First-principles data

Q: What does HSE06 give for C on O's site next to Mo on In's site in bixbyite In2O3 (space group Ia-3) (remark: a level of C_O–Mo_In may be missing)?
A: The metastable transition level above valence band (+2/+1) is 1.77 eV and the metastable transition level below conduction band (+2/+1) is 0.84 eV.

Task: estimate the r2SCAN result for tetragonal ScRhCu2 (space group I4/mmm).
Answer: mean interband ε2 from 800 to 2500 nm 23

Task: estimate the r2SCAN result for trigonal Sr3Al2PuO9 (space group P-3m1).
Answer: distance to the next valence band of its spin 0.40 eV

Task: estimate the r2SCAN+rVV10 result for tetragonal CaMgBi (space group I4/mmm).
Answer: ratio of the second-greatest to the greatest of the three principal plasma energies 0.90, share of sunlight that a flat surface absorbs 56 %, transmittance of daylight through a film 10 nm thick 25 %, plasmonic quality −ε1/ε2 at 633 nm 0.00, reflectance at 633 nm 45 % and contrast of the reflectance between polarisations at 633 nm 1 points

Task: estimate the r2SCAN result for rhombohedral Sr3Sc4O9 (space group R3) (remark: signs depend on the cell's orientation).
Answer: ions' part of the Pockels coefficient (r33) -4.96 pm/V, ions' part of the Pockels coefficient (r11) 0.66 pm/V, ions' part of the Pockels coefficient (r13) -0.77 pm/V, ions' part of the Pockels coefficient (r22) 0.32 pm/V, ions' part of the Pockels coefficient (r41) -0.23 pm/V and ions' part of the Pockels coefficient (r51) 0.05 pm/V

Task: estimate the r2SCAN+U result for triclinic MnIn2VCl6 (space group P-1).
Answer: quadrupole coupling size (In) 31.8 MHz, highest NQR line (In) 5.31 MHz, field gradient Vzz (V) 0.38 ×10²¹ V/m², field gradient's asymmetry (V) 0.06, quadrupole coupling size (V) 0.475 MHz and highest NQR line (V) 0.102 MHz

Q: What does r2SCAN+U give for LiInWF6 (space group C2/c)?
A: The site moments (W) is 0.93 μB.

Task: estimate the r2SCAN result for orthorhombic La2Ga3Ge (space group Pmm2).
Answer: states at the Fermi level per eV per atom of its element (La 5d) 0.73, states at the Fermi level per eV per atom of its element (La 4f) 0.067, states at the Fermi level per eV per atom of its element (Ga 4s) 0.011, states at the Fermi level per eV per atom of its element (Ga 4p) 0.15, states at the Fermi level per eV per atom of its element (Ge 4s) 0.008 and states at the Fermi level per eV per atom of its element (Ge 4p) 0.10

Task: estimate the r2SCAN result for hexagonal LiICl2 (space group P63/mmc).
Answer: lowest optical phonon at the zone centre (negative if imaginary) -31.22 cm⁻¹

Q: What does HSE06 give for MoTeO6 (space group R-3)?
A: The computed least direct gap is 3.38 eV, the computed band gap with spin-orbit coupling is 2.87 eV and the computed least direct gap with spin-orbit coupling is 3.38 eV.

Task: estimate the r2SCAN result for tetragonal MgNiRh2 (space group P4/mmm).
Answer: states at the Fermi level per eV per atom of its element (Ni 3d) 0.58 and states at the Fermi level per eV per atom of its element (Rh 4d) 0.65

Task: estimate the r2SCAN result for trigonal TlRuSbO6 (space group P312).
Answer: energy of formation -1.2 eV/atom